At the DFT-PBEsol level, Na2LiBrI2 (space group Cmcm) shows a m_e* of 0.29 m_e.
According to AM05, Au2ZnSiSe2Te2 (space group C2, #5) (remark: doubtful) has a reciprocal of the direction-averaged inverse hole effective mass of 0.930 m_e.
According to DFT-r2SCAN, the Ca-Au-In compound CaAu2In2 (space group P21/m, #11) (remark: metallic, and in good metals electrons carry most of the heat) has a K/G of 2.84, a compressional wave velocity of 3.13 km s⁻¹, a S-wave velocity V_S of 1.53 km s⁻¹, an average sound velocity of 1.72 km s⁻¹, a T_D of 179 K and an amorphous limit of the lattice thermal conductivity of 0.42 W/(m K).
According to DFT-r2SCAN, ZrCrGe (zirconium chromium germanide) (space group Pnma, #62) has a C44 of 91.8 GPa, a C55 of 74.8 GPa and a C66 of 112 GPa.
At the DFT-HSE06 level, NaMg2MnBr8 (sodium magnesium manganese bromide) (space group P2/m, #10) shows a largest unsigned sphere-projected magnetic moment among manganese sites of 4.03 Bohr magnetons.
At the r2SCAN+U level, CaNi(SO4)2 (space group C2/m, #12) shows a density of states effective mass for electrons of 28 m_e, an effective density of states in the conduction band at 300 K of 3.8e+21 per cm³, an energy separation to the next conduction band of the same spin of 0.10 eV, a hole effective mass of 4.3 m_e, a valence-band density-of-states effective mass of 4.7 m_e and an effective DOS N_v (T = 300 K) of 2.6e+20 per cm³.
According to r2SCAN+rVV10, Cu3Mn4VTe8 (copper manganese vanadium telluride) (space group P-42m, #111) has a maximum local moment m_max of 4.09 Bohr magnetons, a magnetic polarization J of 0.00 T and a magnetic energy difference ΔE = E_other − E_FM (lowest-energy other order) of -446 meV per magnetic atom.
At the HSE06 + spin-orbit coupling level, BaSrMgSb2 (space group Cmc21) shows an intrinsic Seebeck coefficient at 600 K with DOS scattering of -300 uV/K and an intrinsic Seebeck coefficient at 900 K with DOS scattering of -281 uV/K.
At the r2SCAN+rVV10 level, P-6m2 WN(0001) on P21/m In6S7(001) shows a d_min (film–substrate) of 2.37 Å and a potential step due to the interface dipole of 0.20 eV.
At the r2SCAN+U level, BaCr2O4 (barium chromium oxide) (space group Pmmn, #59) shows a specific heat c at T = 300 K of 0.442 J/(g K).
At the DFT-r2SCAN level, As16O41 (space group C2, #5) shows a net magnetization of 0.00 Bohr magnetons per atom.
At the DFT-r2SCAN level, WCo3 (space group I4/mmm) shows an ε_2^inter(0.5 eV) of 30, an ε_2^inter(0.75 eV) of 30, an ε_2^inter(1 eV) of 40, an ε_2^inter(1.25 eV) of 51, an ε_2^inter(1.5 eV) of 44 and an ε_2^inter(2 eV) of 32.